Computed values

r2SCAN run on 2H-TaS₂ finished: lowest magnon velocity = 12 km/s